Calculated properties

Task: estimate the r2SCAN result for ε-NbN.
Answer: formation energy -1.09 eV per atom
Experimentally, NbN (ε, hexagonal, P63/mmc) has a formation enthalpy of -234 kJ/mol.

Task: estimate the rev-vdW-DF2 result for MgSbTe2I [P321].
Answer: barrier to sliding 0.42 meV/Å² and barrier to sliding, at the harder gap if there are two 0.76 meV/Å²

Q: What does r2SCAN+rVV10 give for C15H17NO2 [P21]?
A: The mean Bader basin volume (C) is 9.5 Å³, the mean Bader basin volume (H) is 6.6 Å³, the mean Bader basin volume (O) is 15.7 Å³ and the mean Bader basin volume (N) is 11.8 Å³.

Q: What does r2SCAN give for LaMgRh2 [P4/mmm]?
A: The nearest neighbours (La–Rh) is 2.90 Å and the nearest neighbours (Mg–Rh) is 2.90 Å.

Q: What does r2SCAN give for La3Pt2 [R-3, rhombohedral]?
A: The electrons per atom (filled shells, La 5d) is 2.1, the band centre from the Fermi level (filled shells, La 5d) is -2.19 eV, the electrons per atom (filled shells, La 4f) is 0.2, the band centre from the Fermi level (filled shells, La 4f) is -2.23 eV, the electrons per atom (filled shells, Pt 5d) is 8.9 and the band centre from the Fermi level (filled shells, Pt 5d) is -3.55 eV.

Q: What does r2SCAN give for Sc3CuN [Cmcm]?
A: The quadrupole coupling size (N) is 0.218 MHz and the highest NQR line (N) is 0.209 MHz.

Q: What does r2SCAN give for Ba4PdAg2 [C2/m, monoclinic]?
A: The shear modulus is 9.5 GPa, the Young's modulus is 24.3 GPa, the Poisson ratio is 0.28, the density is 5.11 g/cm³, the hydrostatic bulk modulus is 17.0 GPa and the universal anisotropy index is 1.2.

Task: estimate the r2SCAN result for HoCuW2O8 [P2/c].
Answer: bulk modulus 102 GPa

Task: estimate the r2SCAN result for SrRhGa [Pnma, orthorhombic].
Answer: states at the Fermi level per eV per atom of its element (Sr 4d) 0.31, states at the Fermi level per eV per atom of its element (Rh 4d) 0.38, states at the Fermi level per eV per atom of its element (Ga 4s) 0.047 and states at the Fermi level per eV per atom of its element (Ga 4p) 0.41

Q: What does r2SCAN+rVV10 give for Ca2As2Te [I4/mmm]?
A: The nearest neighbours (As–As) is 2.78 Å, the nearest neighbours (Ca–As) is 3.03 Å and the nearest neighbours (Ca–Te) is 3.30 Å.

Q: What does r2SCAN+rVV10 with HSE06 band edges give for Mg_{Y} in Y2Se3 [Fddd, orthorhombic] (site 16g at 0.12 0.12 0.04) (remark: further charges may be stable)?
A: The transition level above valence band (0/-1) is 0.39 eV and the transition level below conduction band (0/-1) is 1.69 eV.

Task: estimate the r2SCAN result for SrLaON [R3m, rhombohedral].
Answer: bulk over shear modulus 1.94, longitudinal sound speed 5.46 km/s, transverse sound speed 3.02 km/s, mean sound speed 3.37 km/s, Debye temperature 381 K and minimum lattice thermal conductivity 0.93 W/(m K)

Task: estimate the r2SCAN result for the (1 0 1) surface plane of TlMoO2(PO4) [Fddd, orthorhombic] (remark: perhaps lowered by a distortion).
Answer: surface energy 0.33 J/m²

Task: estimate the r2SCAN+D3(BJ)-ATM result for BeMg2ZnTe4 [P-42m, tetragonal].
Answer: mean electronic relative permittivity 6.110, long-wavelength refractive index (mean over directions) 2.472 and birefringence (extraordinary less ordinary index) -0.027

Task: estimate the r2SCAN result for K3Ti(O2)2F3 [Cmcm, orthorhombic].
Answer: mean Bader basin volume (K) 19.1 Å³, mean Bader basin volume (Ti) 6.7 Å³, mean Bader basin volume (O) 14.5 Å³ and mean Bader basin volume (F) 15.6 Å³

Task: estimate the LDA result for Sc8In2AlGa [Imm2] (remark: doubtful: it includes the strain energy of another functional's geometry).
Answer: energy of mixing from Sc4InAl and Sc4InGa in the P-6m2 structure -2.366 meV/atom